According to r²SCAN+D3(BJ), SrBiSe2F in P4/nmm has a unit-cell volume (10 atoms) of 248.8 Å³. At the r²SCAN0 level, eta-TiNi3 in P63/mmc shows a unit-cell volume (Z = 4) of 177.4 Å³.